First-principles data

r2SCAN+D3(BJ) run on sulfur dioxide (SO2) [No. 19] (remark: doubtful) finished: unit cell volume (Z = 4) = 206.5 Å³
PET-OMat-S (machine-learned potential) run on BiLa2Te [No. 70] finished: unit cell volume (Z = 8) = 1137 Å³
GGA-PBE run on cubic perovskite lanthanum aluminate finished: unit cell volume (5 atoms) = 55.34 Å³
r²SCAN run on SnSr3O4 [No. 217] finished: unit cell volume (64 atoms) = 1103 Å³, volume per atom = 17.24 Å³
r2SCAN+U run on Co4Cu3CaO12 [No. 204] finished: unit cell volume (Z = 2) = 356.4 Å³
r²SCAN run on Lu4Sr2BaO9 [No. 146] finished: unit cell volume (hexagonal axes) = 752.0 Å³, number of atoms in the cell = 48
LDA run on vanadium disulfide (VS2) [No. 136] finished: unit cell volume = 98.04 Å³, number of formula units Z = 2
GGA-PBEsol run on TaNbN2 [P-62m] finished: unit cell volume = 127.7 Å³, number of formula units Z = 3